Task: estimate the r2SCAN+rVV10 result for I4/m Nb5Se4(110) on P21/c HfO2(10-1) (remark: this method failed a lab check: work of separation).
Answer: work of separation per unit area 1.08 J/m²

Q: What does r2SCAN+rVV10 give for cubic GaSb(110) covered by cubic CsBr(110)?
A: The work of separation per unit area is 0.241 J/m², the minimum atom–atom distance between film and substrate is 3.89 Å and the interfacial dipole energy is -0.321 eV.

Task: estimate the r2SCAN+rVV10 result for ZrSi2-type HfGe2(010) covered by cubic MgAg(100).
Answer: work of separation per unit area 2.23 J/m², minimum atom–atom distance between film and substrate 2.65 Å and contact potential difference Φ(MgAg) − Φ(HfGe2) 0.33 eV

Q: What does r2SCAN+rVV10 give for β-Mo2N(001) covered by NaCl-type ThSe(100)?
A: The work of separation per unit area is 2.26 J/m², the minimum atom–atom distance between film and substrate is 2.46 Å and the contact potential difference Φ(ThSe) − Φ(Mo2N) is -1.10 eV.